Calculated properties

HSE06 run on Mg3BN3 (space group P4/mmm) finished: magnetic moment = 0.00 μB/atom
SevenNet-0 (machine-learned potential) run on Au2AgCu2In (space group P3m1) finished: volume = 17.0 Å³/atom
r2SCAN+rVV10 run on bilayer MnCl2 finished: work of separation = 0.190 J/m², shear stiffness = 10.6 GPa/nm, gap between the layers' outermost nuclei = 3.06 Å
r2SCAN+SOC run on TaMoN (space group P4/nmm) (remark: The undoped crystal's own electrons and holes change the coefficient by 10 μV/K or more up to 10²¹ per cm³ at 300 K, up to 10²¹ at 600 K and up to 10²¹ at 900 K, and the second set's often at heavier doping and lower temperature too. Those values hang on the overlap, and on giving electrons and holes the same relaxation time. r2SCAN can close a real gap. HSE06 gives these bands no gap) finished: undoped Seebeck coefficient (a, 300 K) = 2 μV/K, undoped Seebeck coefficient (a, 600 K) = 5 μV/K, undoped Seebeck coefficient (a, 900 K) = 8 μV/K, undoped Seebeck coefficient (c, 300 K) = -4 μV/K, undoped Seebeck coefficient (c, 600 K) = -7 μV/K, undoped Seebeck coefficient (c, 900 K) = -10 μV/K
r²SCAN run on Ba5SnGe2 (space group I4/mcm) finished: sunlight absorbed by an opaque piece = 58 %, daylight through a 10 nm film = 32 %, width of hyperbolic range = 0.00 eV, mean interband ε2 from 800 to 2500 nm = 11
r²SCAN run on NbW (space group Fd-3m), -2% uniaxial strain along [001] finished: lowest optical phonon at the zone centre (negative if imaginary) = 170.4 cm⁻¹
r²SCAN run on LaCu4Au8 (space group I4/mmm) finished: states at Fermi level with spin-orbit coupling = 0.30 per eV per atom
r2SCAN+rVV10 run on Hg2(H4TeO6)(H6TeO6)·2H2O (space group P-1) finished: elastic constant (C24) = 1.0 GPa, elastic constant (C25) = -1.7 GPa, elastic constant (C26) = -6.5 GPa, elastic constant (C34) = -0.1 GPa, elastic constant (C35) = 5.7 GPa, elastic constant (C36) = -8.8 GPa
HSE06 run on TaNbPd6 (space group Pmm2), 1 + 1 superlattice finished: calculated band gap = 0.00 eV
r2SCAN with HSE06 band edges run on KLi4NbO5 (space group P-1), vacancy on the O sublattice, site 2i at 0.42 0.71 0.87 finished: transition level above valence band (+2/+1) = 3.19 eV, transition level below conduction band (+2/+1) = 2.41 eV, transition level above valence band (+1/0) = 3.50 eV, transition level below conduction band (+1/0) = 2.09 eV, transition level above valence band (0/-1) = 4.86 eV
r2SCAN+rVV10 run on PuHBr2 (space group P63/mmc) finished: distance to the next valence band of its spin = 0.00 eV
r²SCAN run on Hf3CoRu2 (space group P4/mmm) finished: plasma frequency = 4.22 eV, rms Fermi velocity = 5.42 ×10⁵ m/s, resistivity times mean free path = 16.3 ×10⁻¹⁶ Ω m², lowest plasma frequency = 4.14 eV, highest plasma frequency = 4.37 eV, resistivity times mean free path along best axis = 13.9 ×10⁻¹⁶ Ω m²
r²SCAN run on WCrAl (space group Pnma) finished: states at Fermi level with spin-orbit coupling = 0.08 per eV per atom, cohesive energy with spin-orbit coupling = 4.91 eV/atom
HSE12+SOC run on Zn2SbTi3O8 (space group R-3m), +2% biaxial strain in the (10-10) plane finished: calculated band gap = 0.00 eV
r2SCAN with HSE06 band edges run on CaGa2O4 (space group Pna21), Li substituting for Ca, site 4a at 0.18 0.49 0.05, in the growth that favours it most finished: formation energy with Fermi level at valence band top (charge +3) = 0.88 eV, formation energy with Fermi level at valence band top (charge +2) = 2.13 eV, formation energy with Fermi level at valence band top (charge 0) = 2.28 eV, formation energy with Fermi level at valence band top (charge -1) = 3.99 eV
r²SCAN run on V5Cr4Fe (space group P4/mmm) finished: magnetisation = 0.23 T, spin polarisation at Fermi level = -63 %